In4BiTe2 [I41/amd] | r²SCAN+rVV10 | λ_dip (reflectance) 740 nm | reflectance at the local minimum of the reflection spectrum 53 %